With r²SCAN, we obtain for CdHg3S4 (No. 31) a r2SCAN gap without SOC of 0.31 eV. Calculations on VNb6Tl2Cl18 (No. 148) with r²SCAN+U and HSE06 yield a high-frequency dielectric constant of 5.05, an ionic permittivity of 7.00, an index of refraction of 2.25, a n_max − n_min of 0.050, a sub-bandgap reflectance of 0.148 and an electronic polarizability of 85.0 Å³ per formula unit. With r²SCAN, we obtain for In2PdRhBa (No. 129) a plasma energy of 3.97 eV, an RMS Fermi velocity of 5.07 ×10⁵ m/s, an electrical resistivity times electron MFP of 16.7 ×10⁻¹⁶ Ω m², a lowest Drude plasma frequency of 3.00 eV, a maximum Drude plasma frequency of 4.37 eV and a product of resistivity and electron mean free path along the most favourable axis of 14.1 ×10⁻¹⁶ Ω m². With r²SCAN, we obtain for Al2Hf5C3(01-12) surface (No. 166) (outermost layer Al, subsurface Hf, Hf, C and HfC) a vertical relaxation of surface aluminum (negative towards the centre of the slab) of -0.58 angstrom. Calculations on AgNiS2O8 (No. 2) with r²SCAN+U yield an electric field gradient (EFG) Vzz at silver nuclei of 4.44 ×10²¹ V/m², an EFG asymmetry parameter η at the Ag site of 0.98, an electric field gradient (EFG) Vzz at nickel nuclei of -2.42 ×10²¹ V/m², an EFG asymmetry parameter η at the Ni site of 0.43, a magnitude of the Ni quadrupole coupling constant of 9.46 MHz and a highest-frequency Ni NQR line of 4.87 MHz. Calculations on the neutral point defect V_{Br} in CsCl-type caesium bromide (neutral charge state, unpaired electrons: 1) with RPA+ on r²SCAN's orbitals (remark: this method missed its lab check) yield a formation energy with the chemical potential set to half the energy of a free Br2 molecule of 4.68 eV. With r²SCAN+rVV10, we obtain for a film of TaS2(0001) on BaPdS2(010) a smallest cross-interface atomic separation of 3.26 angstrom and a dipole-induced potential shift at the interface of 2.55 eV. With r²SCAN+rVV10, we obtain for a film of MgO(100) on rhombohedral InSe(0001) a separation work of 0.30 J m-2, a smallest cross-interface atomic separation of 3.22 angstrom and a dipole-induced potential shift at the interface of -0.26 eV. Calculations on AgNa2F4 (No. 14) with r²SCAN yield a band gap pressure coefficient of 2.6 meV/GPa, a calculated derivative of the band gap with respect to ln V of -0.11 eV, a calculated direct band gap deformation potential ∂Eg,dir/∂ln V of -0.18 eV, a normalized volume derivative of the magnetic moment, (V/M)(dM/dV) of 0.07 and a bulk modulus of 44.1 GPa. Calculations on BiSnInAg3 (No. 146) with MACE-MPA-0 (machine-learned potential) (remark: doubtful) yield a ΔHf of 0.04 eV per atom. Calculations on In8CuSr2 (No. 123) with r²SCAN yield a C11 of 69.7 GPa, a C12 of 29.6 GPa, a C13 of 29.8 GPa, a C33 of 67.9 GPa, a C44 of 18.0 GPa and a C66 of 26.3 GPa. Calculations on SnHgPb3Te5 (No. 160) with PET-OMAD-S (machine-learned potential) yield a lowest ω_opt(Γ) (< 0 if imaginary) of 28.73 cm⁻¹. Calculations on the (010) surface of Pd2Te (Pnma) with r²SCAN yield an E_vac − EF of 4.67 eV. Calculations on Pd2RhSn (I-4m2) with r²SCAN yield a L* (CIELAB colour) of 80, a CIELAB a* of -1, a CIE b* of 5 and a chroma in the CIE L*a*b* colour space of 5. Calculations on holes in LiErS2 (R-3m) with r²SCAN + SOC yield a thermoelectric power at 300 K and a carrier density of 1e+18 cm⁻³ of 579 uV/K, a thermoelectric power at 300 K and a carrier density of 1e+19 cm⁻³ of 380 uV/K, a thermoelectric power at 300 K and a carrier density of 1e+20 cm⁻³ of 184 uV/K and a thermoelectric power at 300 K and a carrier density of 1e+21 cm⁻³ of 56 uV/K. Calculations on NaSbI4 (No. 13) with HSE yield a calculated Eg^dir of 2.71 eV. With r²SCAN, we obtain for Nb2Ni3Cu (P63/mmc) a ΔHf of -0.13 eV per atom. Calculations on CuSeO4 (cupric selenate) (No. 62) with r²SCAN yield a rate of change of the top mode's frequency with pressure of 1.5 cm-1/GPa, a mode gamma of the highest-energy phonon of 0.10, a minimum phonon Gruneisen parameter with a low-frequency cutoff of 50 cm-1 of -0.8 and a volumetric elastic modulus of 58 GPa. With r²SCAN, we obtain for IrPdSrO6 (No. 163) a Pd 4d PDOS per atom integrated over occupied states of 7.8, a centroid of the occupied Pd 4d PDOS (E_VBM = 0) of -4.04 eV, an Ir 5d PDOS per atom integrated over occupied states of 6.1, a centroid of the occupied Ir 5d PDOS (E_VBM = 0) of -4.89 eV, an O 2p PDOS per atom integrated over occupied states of 4.9 and a centroid of the occupied O 2p PDOS (E_VBM = 0) of -3.29 eV. Calculations on Cu3Pd3Fe2 (No. 71) with r²SCAN (remark: metallic, and in good metals electrons carry most of the heat) yield a bulk-to-shear modulus ratio of 3.33, a longitudinal sound velocity of 4.91 km s⁻¹, a vt of 2.27 km s⁻¹, an average acoustic velocity of 2.56 km s⁻¹, a Debye temp. of 324 K and a κph,min of 0.95 W/mK. With PET-MAD-S 1.6 (machine-learned potential), we obtain for Bi2AgF8 (No. 12) a ΔHf of -2.23 eV per atom. With GGA-PBEsol, we obtain for Ta2W2Re (I4/mmm) an atomic volume of 16.1 A^3/atom. Calculations on WTi2C3 (No. 12) with r²SCAN yield a ΔHf of -0.70 eV per atom. Calculations on BN (boron nitride) (No. 216) (at 600 K) with r²SCAN yield a size of cubic forces relative to harmonic forces in per cent for classical thermal motion of 10, a 100 × τ_4ph⁻¹/τ_total⁻¹ for heat-carrying modes of 6 and a percentage contribution of tunneling to thermal conductivity of 0.00.